Computed values

When SrAl2Te2Se2 (space group No. 30) is calculated with DFT (PBEsol), the conventional cell volume (14 atoms) is 405.7 Å³.
When Y5Si4 (space group Pnma) is calculated with DFT (r2SCAN), the conventional cell volume is 841.0 Å³, the number of atoms in the cell is 36 and the volume per atom is 23.36 Å³.
We ran r²SCAN, at 300 K with vibrations on K2Ca(CO3)2 (space group No. 166) and found that its conventional cell volume (hexagonal axes) is 462.0 Å³ and its number of atoms in the cell is 33.
We ran DFT (PBEsol) on LiRhSiO4 (space group No. 91) and found that its conventional cell volume is 267.7 Å³ and its number of formula units Z is 4.
When Sc10Tl3Sb3 (space group No. 189) is calculated with r²SCAN+rVV10, the conventional cell volume (16 atoms) is 370.1 Å³.
We ran DFT (r2SCAN) on WNiSi (space group No. 63) and found that its conventional cell volume (24 atoms) is 290.9 Å³.
We ran DFT (r2SCAN) on barium manganese arsenide (space group No. 139) and found that its conventional cell volume (10 atoms) is 233.7 Å³.
We ran DFT (r2SCAN) on IrCu11 (space group No. 12) and found that its conventional cell volume is 281.7 Å³ and its number of atoms in the cell is 24.
When Tb3Be2Ge4 (space group C2/m) is calculated with DFT (r2SCAN), the conventional cell volume is 335.5 Å³ and the number of atoms in the cell is 18.
We ran PET-MAD-S 1.6 (machine-learned potential) on Ga2InAsSb2 (space group No. 156) and found that its conventional cell volume is 173.2 Å³ and its number of atoms in the cell is 6.
We ran hybrid DFT (HSE06) on GaAl4N5 (space group No. 160) and found that its conventional cell volume (hexagonal axes) is 317.7 Å³ and its number of formula units Z is 3.
We ran DFT (PBE) on CuBe3 (space group No. 160) and found that its conventional cell volume (hexagonal axes, Z = 9) is 315.7 Å³.
We ran DFT (r2SCAN) on CaNiSi2 (space group No. 166) and found that its conventional cell volume (hexagonal axes, 12 atoms) is 208.6 Å³.
When Cu4HgZnSi2S8 (space group No. 111) is calculated with DFT (r2SCAN), the conventional cell volume is 297.0 Å³, the number of atoms in the cell is 16 and the volume per atom is 18.56 Å³.
We ran hybrid DFT (HSE06) on LaRh2In2B (space group No. 123) and found that its conventional cell volume is 112.6 Å³ and its number of atoms in the cell is 6.
When lead titanate (space group No. 99) is calculated with SevenNet-0+D3(BJ) (machine-learned potential), the conventional cell volume is 64.13 Å³, the number of formula units Z is 1 and the volume per atom is 12.83 Å³.
We ran DFT-LDA on SiGe (space group No. 164) and found that its conventional cell volume is 84.96 Å³, its number of formula units Z is 2 and its volume per atom is 21.24 Å³.
We ran DFT (r2SCAN) on LiYOSe (space group No. 129) and found that its conventional cell volume (Z = 2) is 135.4 Å³ and its volume per atom is 16.92 Å³.
We ran DFT (r2SCAN) on LaFe2In2B (space group No. 123) and found that its conventional cell volume (Z = 1) is 102.9 Å³.
We ran DFT (PBE) on Hf2CSi (space group No. 166) and found that its conventional cell volume (hexagonal axes, Z = 3) is 187.5 Å³.
When Cu4Al3 (space group No. 166) is calculated with PET-OMat-S (machine-learned potential), the conventional cell volume (hexagonal axes) is 285.5 Å³ and the number of atoms in the cell is 21.
We ran DFT (r2SCAN) on Hf5FeSb3 (space group No. 189) and found that its conventional cell volume is 363.4 Å³ and its number of atoms in the cell is 18.
When Ti2CuAl5 (space group No. 123) is calculated with DFT (PBEsol), the conventional cell volume is 122.2 Å³, the number of formula units Z is 1 and the volume per atom is 15.28 Å³.
We ran DFT (PBEsol) on CoNiAl2 (space group Pmc21) and found that its conventional cell volume is 94.72 Å³ and its number of atoms in the cell is 8.
When rock salt chromium nitride (space group No. 225) is calculated with DFT (PBE) (remark: not the ground state), the conventional cell volume is 71.35 Å³ and the number of atoms in the cell is 8.
We ran DFT (r2SCAN) on B6P3NSb2 (space group P3m1) and found that its conventional cell volume (Z = 1) is 155.0 Å³.
We ran DFT (r2SCAN) on ScAsO3 (space group No. 160) and found that its conventional cell volume (hexagonal axes) is 218.0 Å³ and its number of atoms in the cell is 15.
When Si6B7P7H36 (space group No. 3) is calculated with DFT (r2SCAN), the conventional cell volume (56 atoms) is 1364 Å³.
We ran r²SCAN+rVV10 on TiNbNi8Ga2 (space group No. 2) and found that its conventional cell volume is 141.8 Å³ and its number of formula units Z is 1.
When PaOs (space group No. 63) is calculated with DFT (r2SCAN), the conventional cell volume is 168.6 Å³, the number of atoms in the cell is 8 and the volume per atom is 21.08 Å³.
We ran DFT (PBEsol) on Ga3Al3As2Sb4 (space group No. 8) and found that its conventional cell volume (24 atoms) is 645.9 Å³.
We ran vdW-DF-C09 on GeHf2O6 (space group No. 21) and found that its conventional cell volume is 388.2 Å³ and its number of atoms in the cell is 18.